Calculated properties

Q: What does r2SCAN+rVV10 give for TlBiS2 [R-3m]?
A: The rms vibrational amplitude of thallium in the c direction at 298 K is 0.152 Å, the rms thermal displacement of Tl atoms normal to the c axis at 298 K is 0.152 Å, the rms vibrational amplitude of bismuth in the c direction at 298 K is 0.117 Å, the rms thermal displacement of Bi atoms normal to the c axis at 298 K is 0.107 Å, the rms vibrational amplitude of sulfur in the c direction at 298 K is 0.115 Å and the rms thermal displacement of S atoms normal to the c axis at 298 K is 0.113 Å.

Task: estimate the r2SCAN+U result for TbCrO3 [Pnma].
Answer: root mean square displacement (RMSD) of O along the crystallographic a axis at 298 K 0.069 Å, RMS atomic displacement (O, b axis, 298 K) 0.072 Å and rms vibrational amplitude of oxygen in the c direction at 298 K 0.070 Å

Q: What does r2SCAN give for low-temperature Li3AsO4?
A: The root mean square displacement (RMSD) of Li along the crystallographic a axis at 298 K is 0.103 Å, the RMS atomic displacement (Li, b axis, 298 K) is 0.104 Å, the rms vibrational amplitude of lithium in the c direction at 298 K is 0.109 Å, the root mean square displacement (RMSD) of As along the crystallographic a axis at 298 K is 0.071 Å, the RMS atomic displacement (As, b axis, 298 K) is 0.070 Å and the rms vibrational amplitude of arsenic in the c direction at 298 K is 0.072 Å.

Task: estimate the r2SCAN result for NaCuO [I4/mmm].
Answer: rms vibrational amplitude of sodium in the c direction at 298 K 0.106 Å, rms thermal displacement of Na atoms normal to the c axis at 298 K 0.116 Å, rms vibrational amplitude of copper in the c direction at 298 K 0.118 Å, rms thermal displacement of Cu atoms normal to the c axis at 298 K 0.099 Å, rms vibrational amplitude of oxygen in the c direction at 298 K 0.114 Å and rms thermal displacement of O atoms normal to the c axis at 298 K 0.094 Å

Q: What does r2SCAN give for Mg2Rh3O8 [C2/m]?
A: The root mean square displacement (RMSD) of Mg along the crystallographic a axis at 298 K is 0.080 Å, the RMS atomic displacement (Mg, b axis, 298 K) is 0.076 Å, the rms vibrational amplitude of magnesium in the c direction at 298 K is 0.088 Å, the root mean square displacement (RMSD) of Rh along the crystallographic a axis at 298 K is 0.071 Å, the RMS atomic displacement (Rh, b axis, 298 K) is 0.059 Å and the rms vibrational amplitude of rhodium in the c direction at 298 K is 0.062 Å.

Q: What does r2SCAN+rVV10 give for Cs3Bi2 [C2/c]?
A: The root mean square displacement (RMSD) of Cs along the crystallographic a axis at 298 K is 0.196 Å, the RMS atomic displacement (Cs, b axis, 298 K) is 0.199 Å, the rms vibrational amplitude of cesium in the c direction at 298 K is 0.192 Å, the root mean square displacement (RMSD) of Bi along the crystallographic a axis at 298 K is 0.169 Å, the RMS atomic displacement (Bi, b axis, 298 K) is 0.195 Å and the rms vibrational amplitude of bismuth in the c direction at 298 K is 0.164 Å.

Q: What does r2SCAN give for LaCu [Pnma]?
A: The root mean square displacement (RMSD) of La along the crystallographic a axis at 298 K is 0.121 Å, the RMS atomic displacement (La, b axis, 298 K) is 0.109 Å, the rms vibrational amplitude of lanthanum in the c direction at 298 K is 0.121 Å, the root mean square displacement (RMSD) of Cu along the crystallographic a axis at 298 K is 0.132 Å, the RMS atomic displacement (Cu, b axis, 298 K) is 0.113 Å and the rms vibrational amplitude of copper in the c direction at 298 K is 0.127 Å.

Task: estimate the r2SCAN+U result for Ca2FeTaO6 [P21/c].
Answer: root mean square displacement (RMSD) of Ca along the crystallographic a axis at 298 K 0.081 Å, RMS atomic displacement (Ca, b axis, 298 K) 0.080 Å, rms vibrational amplitude of calcium in the c direction at 298 K 0.084 Å, root mean square displacement (RMSD) of Fe along the crystallographic a axis at 298 K 0.064 Å, RMS atomic displacement (Fe, b axis, 298 K) 0.063 Å and rms vibrational amplitude of iron in the c direction at 298 K 0.062 Å

Q: What does r2SCAN give for GaAsO4 [I4_1md]?
A: The rms vibrational amplitude of gallium in the c direction at 298 K is 0.049 Å, the rms thermal displacement of Ga atoms normal to the c axis at 298 K is 0.063 Å, the rms vibrational amplitude of arsenic in the c direction at 298 K is 0.045 Å, the rms thermal displacement of As atoms normal to the c axis at 298 K is 0.059 Å, the rms vibrational amplitude of oxygen in the c direction at 298 K is 0.057 Å and the rms thermal displacement of O atoms normal to the c axis at 298 K is 0.072 Å.

Task: estimate the r2SCAN result for TaFeGe [Pnma].
Answer: root mean square displacement (RMSD) of Ta along the crystallographic a axis at 298 K 0.061 Å, RMS atomic displacement (Ta, b axis, 298 K) 0.065 Å, rms vibrational amplitude of tantalum in the c direction at 298 K 0.065 Å, root mean square displacement (RMSD) of Fe along the crystallographic a axis at 298 K 0.070 Å, RMS atomic displacement (Fe, b axis, 298 K) 0.081 Å and rms vibrational amplitude of iron in the c direction at 298 K 0.065 Å

Q: What does r2SCAN+U give for Cs2KVF6 [R-3m]?
A: The rms vibrational amplitude of fluorine in the c direction at 298 K is 0.152 Å and the rms thermal displacement of F atoms normal to the c axis at 298 K is 0.148 Å.

Q: What does r2SCAN+U give for CaFe2O4 [Cmcm]?
A: The root mean square displacement (RMSD) of O along the crystallographic a axis at 298 K is 0.072 Å, the RMS atomic displacement (O, b axis, 298 K) is 0.074 Å and the rms vibrational amplitude of oxygen in the c direction at 298 K is 0.072 Å.

Q: What does r2SCAN give for KCuHfSe2S [Cmcm]?
A: The root mean square displacement (RMSD) of S along the crystallographic a axis at 298 K is 0.092 Å, the RMS atomic displacement (S, b axis, 298 K) is 0.106 Å and the rms vibrational amplitude of sulfur in the c direction at 298 K is 0.078 Å.

Task: estimate the r2SCAN+rVV10 result for C3H4CuN3S [P2_1/c].
Answer: root mean square displacement (RMSD) of Cu along the crystallographic a axis at 298 K 0.133 Å, RMS atomic displacement (Cu, b axis, 298 K) 0.136 Å, rms vibrational amplitude of copper in the c direction at 298 K 0.119 Å, root mean square displacement (RMSD) of C along the crystallographic a axis at 298 K 0.122 Å, RMS atomic displacement (C, b axis, 298 K) 0.131 Å and rms vibrational amplitude of carbon in the c direction at 298 K 0.116 Å

Task: estimate the r2SCAN result for LiHoS2 [R-3m].
Answer: rms vibrational amplitude of lithium in the c direction at 298 K 0.168 Å, rms thermal displacement of Li atoms normal to the c axis at 298 K 0.201 Å, rms vibrational amplitude of holmium in the c direction at 298 K 0.102 Å, rms thermal displacement of Ho atoms normal to the c axis at 298 K 0.078 Å, rms vibrational amplitude of sulfur in the c direction at 298 K 0.091 Å and rms thermal displacement of S atoms normal to the c axis at 298 K 0.088 Å

Q: What does r2SCAN+U give for SrMg14VO16 [Pmmm]?
A: The root mean square displacement (RMSD) of V along the crystallographic a axis at 298 K is 0.057 Å, the RMS atomic displacement (V, b axis, 298 K) is 0.059 Å, the rms vibrational amplitude of vanadium in the c direction at 298 K is 0.051 Å, the root mean square displacement (RMSD) of O along the crystallographic a axis at 298 K is 0.071 Å, the RMS atomic displacement (O, b axis, 298 K) is 0.079 Å and the rms vibrational amplitude of oxygen in the c direction at 298 K is 0.079 Å.

Task: estimate the r2SCAN result for Y3Mg7Ru [P6_3/mmc].
Answer: rms vibrational amplitude of yttrium in the c direction at 298 K 0.094 Å, rms thermal displacement of Y atoms normal to the c axis at 298 K 0.099 Å, rms vibrational amplitude of magnesium in the c direction at 298 K 0.124 Å, rms thermal displacement of Mg atoms normal to the c axis at 298 K 0.121 Å, rms vibrational amplitude of ruthenium in the c direction at 298 K 0.086 Å and rms thermal displacement of Ru atoms normal to the c axis at 298 K 0.096 Å

Task: estimate the r2SCAN+rVV10 result for KCdAs [P4/nmm].
Answer: rms vibrational amplitude of potassium in the c direction at 298 K 0.135 Å, rms thermal displacement of K atoms normal to the c axis at 298 K 0.139 Å, rms vibrational amplitude of cadmium in the c direction at 298 K 0.129 Å, rms thermal displacement of Cd atoms normal to the c axis at 298 K 0.113 Å, rms vibrational amplitude of arsenic in the c direction at 298 K 0.114 Å and rms thermal displacement of As atoms normal to the c axis at 298 K 0.109 Å

Q: What does r2SCAN give for NaPr(SeO4)2 [P-1]?
A: The root mean square displacement (RMSD) of Se along the crystallographic a axis at 298 K is 0.083 Å, the RMS atomic displacement (Se, b axis, 298 K) is 0.088 Å, the rms vibrational amplitude of selenium in the c direction at 298 K is 0.093 Å, the root mean square displacement (RMSD) of O along the crystallographic a axis at 298 K is 0.114 Å, the RMS atomic displacement (O, b axis, 298 K) is 0.123 Å and the rms vibrational amplitude of oxygen in the c direction at 298 K is 0.128 Å.

Q: What does r2SCAN give for ZrCuSiP [P4/nmm]?
A: The rms vibrational amplitude of zirconium in the c direction at 298 K is 0.058 Å, the rms thermal displacement of Zr atoms normal to the c axis at 298 K is 0.057 Å, the rms vibrational amplitude of copper in the c direction at 298 K is 0.087 Å, the rms thermal displacement of Cu atoms normal to the c axis at 298 K is 0.081 Å, the rms vibrational amplitude of silicon in the c direction at 298 K is 0.067 Å and the rms thermal displacement of Si atoms normal to the c axis at 298 K is 0.067 Å.

Task: estimate the r2SCAN result for Rb4SnO4 [P-1].
Answer: root mean square displacement (RMSD) of Rb along the crystallographic a axis at 298 K 0.141 Å, RMS atomic displacement (Rb, b axis, 298 K) 0.147 Å, rms vibrational amplitude of rubidium in the c direction at 298 K 0.153 Å, root mean square displacement (RMSD) of Sn along the crystallographic a axis at 298 K 0.103 Å, RMS atomic displacement (Sn, b axis, 298 K) 0.105 Å and rms vibrational amplitude of tin in the c direction at 298 K 0.110 Å

Q: What does r2SCAN give for Sr2ZnS3 [Pnma]?
A: The root mean square displacement (RMSD) of S along the crystallographic a axis at 298 K is 0.095 Å, the RMS atomic displacement (S, b axis, 298 K) is 0.094 Å and the rms vibrational amplitude of sulfur in the c direction at 298 K is 0.096 Å.

Q: What does r2SCAN give for Na2Zn(SeO4)2·2H2O [P-1]?
A: The root mean square displacement (RMSD) of H along the crystallographic a axis at 298 K is 0.178 Å, the RMS atomic displacement (H, b axis, 298 K) is 0.175 Å, the rms vibrational amplitude of hydrogen in the c direction at 298 K is 0.154 Å, the root mean square displacement (RMSD) of Se along the crystallographic a axis at 298 K is 0.087 Å, the RMS atomic displacement (Se, b axis, 298 K) is 0.095 Å and the rms vibrational amplitude of selenium in the c direction at 298 K is 0.092 Å.

Q: What does r2SCAN+U give for NaFePO4 [Pnma]?
A: The root mean square displacement (RMSD) of P along the crystallographic a axis at 298 K is 0.069 Å, the RMS atomic displacement (P, b axis, 298 K) is 0.071 Å, the rms vibrational amplitude of phosphorus in the c direction at 298 K is 0.066 Å, the root mean square displacement (RMSD) of O along the crystallographic a axis at 298 K is 0.092 Å, the RMS atomic displacement (O, b axis, 298 K) is 0.093 Å and the rms vibrational amplitude of oxygen in the c direction at 298 K is 0.085 Å.